Calculated properties

compound & system & functional & remark & result \\
\hline
amorphous Ge28Te62Se10 & - & r2SCAN+rVV10 & a learned potential made the glass; its conductivities tend to be high & Cahill-Pohl minimum thermal conductivity at 300 K 0.24 W/(m K); Cahill-Pohl minimum thermal conductivity at high temperature 0.24 W/(m K); longitudinal speed of sound 2.19 km/s; transverse speed of sound 1.18 km/s \\
iron germanide Fe$_{2}$Ge & slab cut parallel to the (110) plane, about 11 Å thick & PBEsol & - & net magnetic moment 1.5 μB/atom \\